Calculated properties

Nb5MoSb2 [P-4m2] by r²SCAN (remark: metallic, and in good metals electrons carry most of the heat) => B/G 1.95, longitudinal acoustic velocity 5.89 km s⁻¹, shear sound velocity 3.25 km s⁻¹, vm 3.62 km s⁻¹, T_Debye 411 K, minimum phonon thermal conductivity 1.0 W/(m·K)
Au2 La8 Pt1 [C2/m] by r²SCAN (remark: metallic, and in good metals electrons carry most of the heat) => B/G 2.71, longitudinal acoustic velocity 2.73 km s⁻¹, shear sound velocity 1.36 km s⁻¹, vm 1.52 km s⁻¹, T_Debye 144 K, minimum phonon thermal conductivity 0.31 W/(m·K)
O24 Sb3 V7 [P1] by r2SCAN+U => B/G 1.17, longitudinal acoustic velocity 4.58 km s⁻¹, shear sound velocity 2.89 km s⁻¹, vm 3.18 km s⁻¹, T_Debye 378 K, minimum phonon thermal conductivity 0.92 W/(m·K)
Eu2 I5 K1 [P2₁/c] by r2SCAN+rVV10 => B/G 1.91, longitudinal acoustic velocity 2.61 km s⁻¹, shear sound velocity 1.45 km s⁻¹, vm 1.61 km s⁻¹, T_Debye 142 K, minimum phonon thermal conductivity 0.27 W/(m·K)
Cu7GaAl4 [P-1] by r²SCAN (remark: metallic, and in good metals electrons carry most of the heat) => B/G 1.98, longitudinal acoustic velocity 5.83 km s⁻¹, shear sound velocity 3.20 km s⁻¹, vm 3.57 km s⁻¹, T_Debye 455 K, minimum phonon thermal conductivity 1.3 W/(m·K)
Ba1 Ge1 Mg2 Zn1 [I4mm] by r²SCAN (remark: metallic, and in good metals electrons carry most of the heat) => B/G 1.33, longitudinal acoustic velocity 4.52 km s⁻¹, shear sound velocity 2.77 km s⁻¹, vm 3.06 km s⁻¹, T_Debye 311 K, minimum phonon thermal conductivity 0.65 W/(m·K)
Co1 Mg2 Ru1 Sb2 [Ibam] by r²SCAN (remark: metallic, and in good metals electrons carry most of the heat) => B/G 2.05, longitudinal acoustic velocity 4.70 km s⁻¹, shear sound velocity 2.55 km s⁻¹, vm 2.85 km s⁻¹, T_Debye 319 K, minimum phonon thermal conductivity 0.77 W/(m·K)
Hf1 Zr2 [P-62m] by r²SCAN (remark: metallic, and in good metals electrons carry most of the heat) => B/G 2.11, longitudinal acoustic velocity 4.35 km s⁻¹, shear sound velocity 2.35 km s⁻¹, vm 2.62 km s⁻¹, T_Debye 274 K, minimum phonon thermal conductivity 0.62 W/(m·K)
MgAs4 [P21/c] by r²SCAN => B/G 1.62, longitudinal acoustic velocity 4.46 km s⁻¹, shear sound velocity 2.60 km s⁻¹, vm 2.88 km s⁻¹, T_Debye 300 K, minimum phonon thermal conductivity 0.66 W/(m·K)
Ba1 Ca1 Zn1 [Cmcm] by r2SCAN+rVV10 (remark: metallic, and in good metals electrons carry most of the heat) => B/G 1.63, longitudinal acoustic velocity 2.95 km s⁻¹, shear sound velocity 1.71 km s⁻¹, vm 1.90 km s⁻¹, T_Debye 168 K, minimum phonon thermal conductivity 0.31 W/(m·K)
O4 Pt1 Ru1 [Cmmm] by r²SCAN => B/G 2.72, longitudinal acoustic velocity 6.50 km s⁻¹, shear sound velocity 3.23 km s⁻¹, vm 3.63 km s⁻¹, T_Debye 489 K, minimum phonon thermal conductivity 1.5 W/(m·K)
Rh3As2 [P-4m2] by r²SCAN (remark: metallic, and in good metals electrons carry most of the heat) => B/G 3.16, longitudinal acoustic velocity 5.27 km s⁻¹, shear sound velocity 2.48 km s⁻¹, vm 2.79 km s⁻¹, T_Debye 334 K, minimum phonon thermal conductivity 0.92 W/(m·K)
Ga1 K2 Na1 O3 [Cmme] by r²SCAN => B/G 1.86, longitudinal acoustic velocity 5.74 km s⁻¹, shear sound velocity 3.21 km s⁻¹, vm 3.57 km s⁻¹, T_Debye 423 K, minimum phonon thermal conductivity 1.1 W/(m·K)
Co1 Ni3 [Imm2] by r²SCAN (remark: metallic, and in good metals electrons carry most of the heat) => B/G 2.53, longitudinal acoustic velocity 6.06 km s⁻¹, shear sound velocity 3.08 km s⁻¹, vm 3.45 km s⁻¹, T_Debye 469 K, minimum phonon thermal conductivity 1.4 W/(m·K)
Ag3 Mg3 Sc2 [R3m] by r²SCAN (remark: metallic, and in good metals electrons carry most of the heat) => B/G 2.50, longitudinal acoustic velocity 4.53 km s⁻¹, shear sound velocity 2.31 km s⁻¹, vm 2.59 km s⁻¹, T_Debye 286 K, minimum phonon thermal conductivity 0.70 W/(m·K)
La2 Mg1 Si2 [P4/mbm] by r²SCAN (remark: metallic, and in good metals electrons carry most of the heat) => B/G 1.43, longitudinal acoustic velocity 5.19 km s⁻¹, shear sound velocity 3.12 km s⁻¹, vm 3.45 km s⁻¹, T_Debye 349 K, minimum phonon thermal conductivity 0.73 W/(m·K)
O4 S1 Zn1 [F-43m] by r²SCAN => B/G 8.22, longitudinal acoustic velocity 6.35 km s⁻¹, shear sound velocity 2.05 km s⁻¹, vm 2.34 km s⁻¹, T_Debye 258 K, minimum phonon thermal conductivity 0.80 W/(m·K)
Al2 C2 Hf1 Nb3 [P3m1] by r²SCAN (remark: metallic, and in good metals electrons carry most of the heat) => B/G 1.45, longitudinal acoustic velocity 6.73 km s⁻¹, shear sound velocity 4.03 km s⁻¹, vm 4.46 km s⁻¹, T_Debye 539 K, minimum phonon thermal conductivity 1.4 W/(m·K)
Au2 Ge4 La3 [C2/m] by r²SCAN (remark: metallic, and in good metals electrons carry most of the heat) => B/G 1.85, longitudinal acoustic velocity 4.15 km s⁻¹, shear sound velocity 2.33 km s⁻¹, vm 2.59 km s⁻¹, T_Debye 267 K, minimum phonon thermal conductivity 0.59 W/(m·K)
YFe2Al2C [P4/mmm] by r²SCAN (remark: metallic, and in good metals electrons carry most of the heat) => B/G 1.40, longitudinal acoustic velocity 6.87 km s⁻¹, shear sound velocity 4.16 km s⁻¹, vm 4.59 km s⁻¹, T_Debye 565 K, minimum phonon thermal conductivity 1.4 W/(m·K)
C₈H₁₀BaN₂O₇ [C2/c] by r2SCAN+rVV10 => B/G 2.54, longitudinal acoustic velocity 4.56 km s⁻¹, shear sound velocity 2.32 km s⁻¹, vm 2.60 km s⁻¹, T_Debye 365 K, minimum phonon thermal conductivity 1.1 W/(m·K)
Br1 F2 Tl3 [P2₁/m] by r2SCAN+rVV10 => B/G 3.45, longitudinal acoustic velocity 1.83 km s⁻¹, shear sound velocity 0.84 km s⁻¹, vm 0.94 km s⁻¹, T_Debye 95 K, minimum phonon thermal conductivity 0.22 W/(m·K)
Cu2 O1 [Imma] by r²SCAN => B/G 3.11, longitudinal acoustic velocity 3.71 km s⁻¹, shear sound velocity 1.76 km s⁻¹, vm 1.98 km s⁻¹, T_Debye 250 K, minimum phonon thermal conductivity 0.73 W/(m·K) [lab value: Cu2 O1 (Pn-3m): longitudinal speed of sound = 4.5 km/s (single crystal); Cu2 O1 (cuprite, Pn-3m): Debye temperature = 188 K (298 K)]
ordered GeTe₀.₅Se₀.₅ [R-3m] by r²SCAN => B/G 1.21, longitudinal acoustic velocity 4.45 km s⁻¹, shear sound velocity 2.79 km s⁻¹, vm 3.07 km s⁻¹, T_Debye 316 K, minimum phonon thermal conductivity 0.66 W/(m·K)
Mg2MoGa3 [Cmcm] by r²SCAN (remark: metallic, and in good metals electrons carry most of the heat) => B/G 1.67, longitudinal acoustic velocity 5.57 km s⁻¹, shear sound velocity 3.21 km s⁻¹, vm 3.57 km s⁻¹, T_Debye 409 K, minimum phonon thermal conductivity 0.99 W/(m·K)
Cd1 Pb3 Zr5 [P6₃/mcm] by r²SCAN (remark: metallic, and in good metals electrons carry most of the heat) => B/G 1.84, longitudinal acoustic velocity 4.33 km s⁻¹, shear sound velocity 2.43 km s⁻¹, vm 2.70 km s⁻¹, T_Debye 284 K, minimum phonon thermal conductivity 0.64 W/(m·K)
Pt1 Se2 Te3 Y6 [C2/m] by r2SCAN+rVV10 (remark: metallic, and in good metals electrons carry most of the heat) => B/G 1.79, longitudinal acoustic velocity 4.24 km s⁻¹, shear sound velocity 2.40 km s⁻¹, vm 2.67 km s⁻¹, T_Debye 266 K, minimum phonon thermal conductivity 0.56 W/(m·K)
Ag2 Ba1 Ge1 S2 Se2 [C2] by r2SCAN+rVV10 => B/G 2.46, longitudinal acoustic velocity 3.51 km s⁻¹, shear sound velocity 1.80 km s⁻¹, vm 2.01 km s⁻¹, T_Debye 206 K, minimum phonon thermal conductivity 0.46 W/(m·K)
CsErCdTe3 [Cmcm] by r2SCAN+rVV10 => B/G 1.50, longitudinal acoustic velocity 2.66 km s⁻¹, shear sound velocity 1.58 km s⁻¹, vm 1.75 km s⁻¹, T_Debye 157 K, minimum phonon thermal conductivity 0.29 W/(m·K)
Pd5 V4 [I4/mmm] by r²SCAN (remark: metallic, and in good metals electrons carry most of the heat) => B/G 2.43, longitudinal acoustic velocity 5.21 km s⁻¹, shear sound velocity 2.69 km s⁻¹, vm 3.01 km s⁻¹, T_Debye 368 K, minimum phonon thermal conductivity 0.99 W/(m·K)
ordered Hf₀.₅Ti₀.₅O₂ [Cmmm] by r²SCAN => B/G 2.03, longitudinal acoustic velocity 7.40 km s⁻¹, shear sound velocity 4.04 km s⁻¹, vm 4.50 km s⁻¹, T_Debye 594 K, minimum phonon thermal conductivity 1.7 W/(m·K)
Al2 Ca1 Se4 [I422] by r2SCAN+rVV10 => B/G 1.81, longitudinal acoustic velocity 4.21 km s⁻¹, shear sound velocity 2.38 km s⁻¹, vm 2.64 km s⁻¹, T_Debye 270 K, minimum phonon thermal conductivity 0.59 W/(m·K)